With DFT-r2SCAN, we obtain for Nb7Ga24Pb [P4/mmm] a cell volume of 523.2 Å³ and a number of formula units Z of 1. With PBE+U, we obtain for Eu3Ir4In4 [I-43m] a unit cell volume of 550.2 Å³, a number of atoms in the cell of 22 and a volume per atom of 25.01 Å³. With DFT (LDA), we obtain for Sc6C5N [C2/m] a volume of the unit cell of 285.1 Å³ and a number of formula units Z of 2. Calculations on Y2Ag [P-62m] with DFT-r2SCAN yield a conventional cell volume (Z = 3) of 248.0 Å³ and a volume per atom of 27.55 Å³. With HISS, we obtain for Sr2CuAl [R3m] a cell volume V (hexagonal axes) of 418.6 Å³ and a number of formula units Z of 3. With DFT-PBEsol, we obtain for CdHgS2 [Cm] a conventional cell volume of 402.7 Å³ and a number of formula units Z of 4. Calculations on Pb6SnO8 [Fm-3m] with N12 yield a unit-cell volume of 1072 Å³, a number of atoms in the cell of 60 and a volume per atom of 17.87 Å³. Calculations on Pb2In2Te3 [R-3m] with optB88-vdW yield a cell volume V (hexagonal axes) of 722.6 Å³, a number of atoms in the cell of 21 and a volume per atom of 34.41 Å³. Calculations on KTlSe3 [Cmc21] with B1WC yield a unit cell volume of 572.8 Å³ and a number of formula units Z of 4. With MACE-MPA-0 (machine-learned potential), we obtain for KLuSn2O6 [P4/mmm] a volume of the conventional unit cell (Z = 1) of 133.0 Å³. With DFT-PBEsol, we obtain for Ti3Si5 [P-62m] a cell volume V of 112.3 Å³ and a number of formula units Z of 1. Calculations on Sr2Ca3V3O13 [P1] with r2SCAN+rVV10 yield a unit cell volume of 583.0 Å³ and a number of atoms in the cell of 42.